{"formula": "Al2O3", "sg": "C2/m", "case": "valence-band holes", "xc": "r²SCAN + SOC", "S at carrier concentration 1e+18 cm⁻³ and T = 300 K [μV/K]": 736, "S at carrier concentration 1e+19 cm⁻³ and T = 300 K [μV/K]": 537, "S at carrier concentration 1e+20 cm⁻³ and T = 300 K [μV/K]": 339, "S at carrier concentration 1e+21 cm⁻³ and T = 300 K [μV/K]": 142}
{"formula": "As2SeS2", "sg": "P21/c", "case": "holes", "xc": "r²SCAN + SOC", "remark": "The undoped crystal's own electrons and holes change the coefficient by 10 μV/K or more up to 10¹⁸ per cm³ at 900 K, and the second set's often at heavier doping and lower temperature too. Those values hang on the gap, and on giving electrons and holes the same relaxation time. r2SCAN usually makes a gap too narrow. HSE06 gives these bands a gap of 1.80 eV", "S at carrier concentration 1e+18 cm⁻³ and T = 300 K [μV/K]": 543, "S at carrier concentration 1e+19 cm⁻³ and T = 300 K [μV/K]": 349, "S at carrier concentration 1e+20 cm⁻³ and T = 300 K [μV/K]": 178, "S at carrier concentration 1e+21 cm⁻³ and T = 300 K [μV/K]": 54}
{"formula": "Ag2TiO3", "sg": "C2/c", "case": "n-type carriers", "xc": "r²SCAN + SOC", "S at carrier concentration 1e+18 cm⁻³ and T = 300 K [μV/K]": -533, "S at carrier concentration 1e+19 cm⁻³ and T = 300 K [μV/K]": -337, "S at carrier concentration 1e+20 cm⁻³ and T = 300 K [μV/K]": -160, "S at carrier concentration 1e+21 cm⁻³ and T = 300 K [μV/K]": -38}
{"formula": "stannite-type Cu2ZnGeS4", "case": "valence-band holes", "xc": "HSE06 + SOC", "S at carrier concentration 1e+18 cm⁻³ and T = 300 K [μV/K]": 537, "S at carrier concentration 1e+19 cm⁻³ and T = 300 K [μV/K]": 341, "S at carrier concentration 1e+20 cm⁻³ and T = 300 K [μV/K]": 163, "S at carrier concentration 1e+21 cm⁻³ and T = 300 K [μV/K]": 63}
{"formula": "Li14P2O3N6", "sg": "P-3", "case": "valence-band holes", "xc": "r²SCAN + SOC", "S at carrier concentration 1e+18 cm⁻³ and T = 300 K [μV/K]": 791, "S at carrier concentration 1e+19 cm⁻³ and T = 300 K [μV/K]": 593, "S at carrier concentration 1e+20 cm⁻³ and T = 300 K [μV/K]": 395, "S at carrier concentration 1e+21 cm⁻³ and T = 300 K [μV/K]": 199}
{"formula": "InAl7N8", "sg": "Cm", "case": "valence-band holes", "xc": "HSE06 + SOC", "S at carrier concentration 1e+18 cm⁻³ and T = 300 K [μV/K]": 656, "S at carrier concentration 1e+19 cm⁻³ and T = 300 K [μV/K]": 460, "S at carrier concentration 1e+20 cm⁻³ and T = 300 K [μV/K]": 273, "S at carrier concentration 1e+21 cm⁻³ and T = 300 K [μV/K]": 130}
{"formula": "laurionite-type Ba(OH)I", "case": "n-type carriers", "xc": "r²SCAN + SOC", "S at carrier concentration 1e+18 cm⁻³ and T = 300 K [μV/K]": -470, "S at carrier concentration 1e+19 cm⁻³ and T = 300 K [μV/K]": -278, "S at carrier concentration 1e+20 cm⁻³ and T = 300 K [μV/K]": -116, "S at carrier concentration 1e+21 cm⁻³ and T = 300 K [μV/K]": -38}
{"formula": "Na6(SO4)2ClF", "sg": "Fm-3m", "case": "holes", "xc": "HSE06 + SOC", "remark": "The holes are so heavy that they may hop rather than move in bands, which the calculation assumes", "S at carrier concentration 1e+18 cm⁻³ and T = 300 K [μV/K]": 912, "S at carrier concentration 1e+19 cm⁻³ and T = 300 K [μV/K]": 713, "S at carrier concentration 1e+20 cm⁻³ and T = 300 K [μV/K]": 515, "S at carrier concentration 1e+21 cm⁻³ and T = 300 K [μV/K]": 318}
{"formula": "KOH", "sg": "P21/c", "case": "electrons", "xc": "HSE06 + SOC", "S at carrier concentration 1e+18 cm⁻³ and T = 300 K [μV/K]": -394, "S at carrier concentration 1e+19 cm⁻³ and T = 300 K [μV/K]": -204, "S at carrier concentration 1e+20 cm⁻³ and T = 300 K [μV/K]": -63}
{"formula": "huntite-type HoAl3(BO3)4", "case": "valence-band holes", "xc": "HSE06 hybrid DFT", "remark": "The holes are so heavy that they may hop rather than move in bands, which the calculation assumes", "S at carrier concentration 1e+18 cm⁻³ and T = 300 K [μV/K]": 830, "S at carrier concentration 1e+19 cm⁻³ and T = 300 K [μV/K]": 632, "S at carrier concentration 1e+20 cm⁻³ and T = 300 K [μV/K]": 434, "S at carrier concentration 1e+21 cm⁻³ and T = 300 K [μV/K]": 235}
{"formula": "Bi3InTa4O16", "sg": "P1", "case": "holes", "xc": "HSE06 + SOC", "S at carrier concentration 1e+18 cm⁻³ and T = 300 K [μV/K]": 653, "S at carrier concentration 1e+19 cm⁻³ and T = 300 K [μV/K]": 454, "S at carrier concentration 1e+20 cm⁻³ and T = 300 K [μV/K]": 258, "S at carrier concentration 1e+21 cm⁻³ and T = 300 K [μV/K]": 78}
{"formula": "YAlO3", "sg": "Pnma", "case": "valence-band holes", "xc": "HSE06 + SOC", "S at carrier concentration 1e+18 cm⁻³ and T = 300 K [μV/K]": 638, "S at carrier concentration 1e+19 cm⁻³ and T = 300 K [μV/K]": 442, "S at carrier concentration 1e+20 cm⁻³ and T = 300 K [μV/K]": 260, "S at carrier concentration 1e+21 cm⁻³ and T = 300 K [μV/K]": 130}
{"formula": "BaHfN2", "sg": "P4/nmm", "case": "electrons", "xc": "r²SCAN + SOC", "S at carrier concentration 1e+18 cm⁻³ and T = 300 K [μV/K]": -457, "S at carrier concentration 1e+19 cm⁻³ and T = 300 K [μV/K]": -259, "S at carrier concentration 1e+20 cm⁻³ and T = 300 K [μV/K]": -78, "S at carrier concentration 1e+21 cm⁻³ and T = 300 K [μV/K]": -30}
{"formula": "cubic K2SiF6", "sg": "Fm-3m", "case": "n-type carriers", "xc": "HSE06 + SOC", "S at carrier concentration 1e+18 cm⁻³ and T = 300 K [μV/K]": -419, "S at carrier concentration 1e+19 cm⁻³ and T = 300 K [μV/K]": -227, "S at carrier concentration 1e+20 cm⁻³ and T = 300 K [μV/K]": -76}
{"formula": "C6H4Ag2N4", "sg": "P21/c", "case": "n-type carriers", "xc": "HSE06 + SOC", "S at carrier concentration 1e+18 cm⁻³ and T = 300 K [μV/K]": -593, "S at carrier concentration 1e+19 cm⁻³ and T = 300 K [μV/K]": -394, "S at carrier concentration 1e+20 cm⁻³ and T = 300 K [μV/K]": -197, "S at carrier concentration 1e+21 cm⁻³ and T = 300 K [μV/K]": -35}
{"formula": "Ca3Al3SbSi2O14", "sg": "P321", "case": "electrons", "xc": "r²SCAN + SOC", "S at carrier concentration 1e+18 cm⁻³ and T = 300 K [μV/K]": -409, "S at carrier concentration 1e+19 cm⁻³ and T = 300 K [μV/K]": -218, "S at carrier concentration 1e+20 cm⁻³ and T = 300 K [μV/K]": -72}
{"formula": "InGeSe", "sg": "R-3m", "case": "n-type carriers", "xc": "r²SCAN + SOC", "remark": "The undoped crystal's own electrons and holes change the coefficient by 10 μV/K or more up to 10¹⁸ per cm³ at 900 K, and the second set's often at heavier doping and lower temperature too. Those values hang on the gap, and on giving electrons and holes the same relaxation time. r2SCAN usually makes a gap too narrow. HSE06 gives these bands a gap of 0.71 eV", "S at carrier concentration 1e+18 cm⁻³ and T = 300 K [μV/K]": -157, "S at carrier concentration 1e+19 cm⁻³ and T = 300 K [μV/K]": -51}
{"formula": "SiO2", "sg": "Cc", "case": "electrons", "xc": "HSE06 + SOC", "S at carrier concentration 1e+18 cm⁻³ and T = 300 K [μV/K]": -417, "S at carrier concentration 1e+19 cm⁻³ and T = 300 K [μV/K]": -225, "S at carrier concentration 1e+20 cm⁻³ and T = 300 K [μV/K]": -75}
{"formula": "Bi4SeS5", "sg": "C2/m", "case": "valence-band holes", "xc": "HSE06 + SOC", "S at carrier concentration 1e+18 cm⁻³ and T = 300 K [μV/K]": 580, "S at carrier concentration 1e+19 cm⁻³ and T = 300 K [μV/K]": 384, "S at carrier concentration 1e+20 cm⁻³ and T = 300 K [μV/K]": 208, "S at carrier concentration 1e+21 cm⁻³ and T = 300 K [μV/K]": 95}
{"formula": "ZnInGaTe2Se2", "sg": "C2", "case": "n-type carriers", "xc": "r²SCAN + SOC", "S at carrier concentration 1e+18 cm⁻³ and T = 300 K [μV/K]": -341, "S at carrier concentration 1e+19 cm⁻³ and T = 300 K [μV/K]": -164, "S at carrier concentration 1e+20 cm⁻³ and T = 300 K [μV/K]": -49}
{"formula": "palmierite-type Sr3V2O8", "case": "n-type carriers", "xc": "HSE06 + SOC", "S at carrier concentration 1e+18 cm⁻³ and T = 300 K [μV/K]": -678, "S at carrier concentration 1e+19 cm⁻³ and T = 300 K [μV/K]": -480, "S at carrier concentration 1e+20 cm⁻³ and T = 300 K [μV/K]": -285, "S at carrier concentration 1e+21 cm⁻³ and T = 300 K [μV/K]": -110}
{"formula": "NbO(AsO4)", "sg": "P4/n", "case": "valence-band holes", "xc": "HSE06 + SOC", "S at carrier concentration 1e+18 cm⁻³ and T = 300 K [μV/K]": 760, "S at carrier concentration 1e+19 cm⁻³ and T = 300 K [μV/K]": 561, "S at carrier concentration 1e+20 cm⁻³ and T = 300 K [μV/K]": 364, "S at carrier concentration 1e+21 cm⁻³ and T = 300 K [μV/K]": 171}
{"formula": "Sm4O4Se3", "sg": "Amm2", "case": "electrons", "xc": "HSE06 hybrid DFT", "S at carrier concentration 1e+18 cm⁻³ and T = 300 K [μV/K]": -456, "S at carrier concentration 1e+19 cm⁻³ and T = 300 K [μV/K]": -265, "S at carrier concentration 1e+20 cm⁻³ and T = 300 K [μV/K]": -118, "S at carrier concentration 1e+21 cm⁻³ and T = 300 K [μV/K]": -31}
{"formula": "Ni3Ti-type HfPt3", "case": "n-type carriers", "xc": "HSE06 + SOC", "S at carrier concentration 1e+18 cm⁻³ and T = 300 K [μV/K]": -1, "S at carrier concentration 1e+19 cm⁻³ and T = 300 K [μV/K]": -2, "S at carrier concentration 1e+20 cm⁻³ and T = 300 K [μV/K]": -3, "S at carrier concentration 1e+21 cm⁻³ and T = 300 K [μV/K]": -9}
{"formula": "C26H32N4O8Zn", "sg": "P-1", "case": "n-type carriers", "xc": "r²SCAN + SOC", "S at carrier concentration 1e+18 cm⁻³ and T = 300 K [μV/K]": -681, "S at carrier concentration 1e+19 cm⁻³ and T = 300 K [μV/K]": -483, "S at carrier concentration 1e+20 cm⁻³ and T = 300 K [μV/K]": -284, "S at carrier concentration 1e+21 cm⁻³ and T = 300 K [μV/K]": -91}
{"formula": "Ag2GeTe2S", "sg": "Cmc21", "case": "valence-band holes", "xc": "r²SCAN + SOC", "remark": "The undoped crystal's own electrons and holes change the coefficient by 10 μV/K or more up to 10¹⁸ per cm³ at 300 K, up to 10¹⁹ at 600 K and up to 10²⁰ at 900 K, and the second set's often at heavier doping and lower temperature too. Those values, of which some even have their sign reversed, hang on the gap, and on giving electrons and holes the same relaxation time. r2SCAN usually makes a gap too narrow. HSE06 gives these bands a gap of 0.62 eV", "S at carrier concentration 1e+18 cm⁻³ and T = 300 K [μV/K]": 427, "S at carrier concentration 1e+19 cm⁻³ and T = 300 K [μV/K]": 348, "S at carrier concentration 1e+20 cm⁻³ and T = 300 K [μV/K]": 160, "S at carrier concentration 1e+21 cm⁻³ and T = 300 K [μV/K]": 49}